Computed values

- Sr4CaCdAl14 (I-42m): SevenNet-0 (machine-learned potential) transverse speed of sound in a polycrystal 2.197 km/s, elastic Debye temperature 255.7 K
- wurtzite BP, P monovacancy, at the chemical potential limit most favorable to the defect: r2SCAN with HSE06 band edges formation energy with Fermi level in mid gap 4.34 eV
- KFeInF6 (C2/c): r2SCAN+U formation energy -2.8 eV per atom
- gold chloride AuCl (#141): DFT (PBEsol) lowest optical phonon at the zone centre (negative if imaginary) 32.86 cm⁻¹
- gallium telluride Ga$_2$Te$_5$ (#87): r2SCAN+rVV10 volume 31 Å³ per atom
- rubidium cerium neptunium nitride Rb$_2$CeNpN$_4$ (#10): DFT (r2SCAN) mean Bader basin volume (Rb) 24.5 Å³, mean Bader basin volume (Ce) 17.5 Å³, mean Bader basin volume (Np) 16.0 Å³, mean Bader basin volume (N) 16.0 Å³
- hafnium titanium nitride HfTiN (#65): the bands' velocities (r2SCAN, with PBEsol's spin-orbit correction) plasma energy in r2SCAN, with any correction for spin-orbit coupling 3.72 eV
- BiScS3 (Pnma): r2SCAN+rVV10 net magnetic moment 0.0 μB per atom
- hafnium vanadium carbide HfV$_2$C$_2$ (#166): hybrid DFT (HSE06) density of states within about 0.2 eV of the Fermi level 0.250 states/eV per atom
- La-Ir-In compound La$_3$IrIn (#65): DFT (r2SCAN) mean Bader basin volume (La) 26.7 Å³, mean Bader basin volume (Ir) 32.1 Å³, mean Bader basin volume (In) 41.3 Å³
- barium magnesium copper antimonide Ba$_3$Mg$_2$Cu$_2$Sb$_4$ (#164): r2SCAN+rVV10 distance to the next valence band 0.00 eV
- MnCaTl2Cl6 (R-3): r2SCAN+U+rVV10 electron density of states mass 1.9 m_e, effective density of conduction states at 300 K 6.6e+19 per cm³, distance to the next conduction band of its spin 0.13 eV, hole mass 23 m_e, hole density of states mass 19 m_e, effective density of valence states at 300 K 2e+21 per cm³
- KNaTeO3·3H2O (P31c): DFT (r2SCAN) largest shear thickness coupling k2 3.7 %, largest clamped film e31f 0.17 C/m², largest harvesting figure 0.59 GPa
- Mg2InN (R-3m), (11-20) surface, 4.8 Å film: TM calculated band gap 0.0 eV
- Sc4CoRh2 (R-3m): DFT (r2SCAN) states at the Fermi level 0.59 per eV per atom
- fergusonite LaNbO4 (C2/c), (010) surface, ending in 2 O over La: DFT (r2SCAN) surface energy 0.7 J/m²
- La-Ni-Cu compound La$_2$NiCu (#38): hybrid DFT (HSE06) (remark: doubtful: it includes the strain energy of another functional's geometry) energy relative to the P21/m structure 8.58 meV/atom
- KNaLaNbO$_5$ (#129), W atom occupying a Nb lattice site: hybrid DFT (HSE06) transition level above valence band (+1/0) 3.99 eV, transition level below conduction band (+1/0) 1.07 eV
- Sc-Ag-Al compound Sc$_{12}$AgAl$_3$ (#123): DFT (r2SCAN) shear modulus 36.7 GPa, Young's modulus 92.5 GPa, Poisson ratio 0.26, density 3.45 g/cm³, hydrostatic bulk modulus 64.8 GPa, universal anisotropy index 0.31
- A15 V$_3$Au (#223): SCAN formation energy -0.2 eV per atom
- Li$_2$BeSi$_4$C$_8$ (#44): DFT (r2SCAN) density 1.72 g/cm³, energy above competing phases 739 meV/atom, cohesive energy 5.24 eV/atom
- NbFeGa5 (P4/mmm): SOGGA calculated band gap 0.0 eV
- La-Rh-In compound La$_3$Rh$_4$In$_7$ (#12): DFT (r2SCAN) interband ε2 (3 eV) 11, interband ε2 (5 eV) 6.9
- zirconium copper germanide ZrCuGe$_2$ (#129), (101) surface plane: DFT (r2SCAN) work function 4.9 eV